Calculated properties

When rhombohedral B2AsN (R3m, No. 160) is calculated with GFN1-xTB (tight binding), the unit cell volume (hexagonal axes) is 230.9 Å³ and the number of formula units Z is 6. When tetragonal Ga4Ir3RhCa2 (P-4m2, No. 115) is calculated with r2SCAN, the unit-cell volume is 181.4 Å³ and the number of formula units Z is 1. We ran PBEsol on Ga (R-3m) and found that its unit cell volume (hexagonal axes) is 776.2 Å³, its number of atoms in the cell is 36 and its volume per atom is 21.56 Å³. We ran PET-OMAD-S (machine-learned potential) on orthorhombic Pt2SeS (Fmmm, No. 69) and found that its conventional cell volume is 632.5 Å³ and its number of atoms in the cell is 32. We ran HSE06 on trigonal LaBa2N2H (P-3m1, No. 164) and found that its conventional cell volume is 129.6 Å³ and its number of atoms in the cell is 6. When rhombohedral CuRbF6 (R-3m, No. 166) is calculated with r2SCAN, the volume of the unit cell (hexagonal axes) is 362.2 Å³, the number of atoms in the cell is 24 and the volume per atom is 15.09 Å³. We ran PBEsol on hexagonal GaInO3 and found that its cell volume (10 atoms) is 115.5 Å³ and its volume per atom is 11.55 Å³. When PtNi3Si2 (P-6m2) is calculated with r2SCAN, the unit-cell volume (6 atoms) is 71.34 Å³. We ran PBEsol on W and found that its conventional cell volume (2 atoms) is 31.34 Å³. We ran r2SCAN+U on InCr(BF4)2 (C2/m) and found that its volume of the unit cell is 355.2 Å³ and its number of formula units Z is 2. We ran r2SCAN on cubic Sc3CaO4 (Pm-3m, No. 221) and found that its unit cell volume (Z = 1) is 92.40 Å³. We ran MACE-MPA-0 (machine-learned potential) on Co2Ni3Al2 (C2/m) and found that its unit cell volume is 162.1 Å³ and its number of formula units Z is 2.